DFT results

Compound, Space group, Theory, Result
Lu3GeC, Cmcm, r2SCAN meta-GGA, theoretical density 10.00 g/cm³; formation energy with respect to competing phases 4 meV atom⁻¹; cohesive energy E_c 5.58 eV/atom; density of states at the Fermi level 0.40 per eV per atom
Sn2V5Ti, P-4m2, r2SCAN meta-GGA, ratio of absorption cross-section to particle volume for a small sphere suspended in water at wavelengths of 400 to 700 nm 12 μm²/μm³; ratio of absorption cross-section to particle volume for a small sphere suspended in water at wavelengths of 700 to 1350 nm 4.2 μm²/μm³
BeZn3Te4 (102) surface, I-42m, r2SCAN meta-GGA, γ_surf 0.34 J m⁻²
Cs2HgBr4, Pnma, HSE06 hybrid DFT, theoretical smallest direct gap 3.52 eV; theoretical SOC-corrected band gap 3.43 eV; theoretical E_g^dir (with SOC) 3.43 eV